DFT results

At the DFT-r2SCAN level, FeNi$_{2}$Au (I4/mmm, no. 139) shows an energy of formation of 0.00 eV/atom.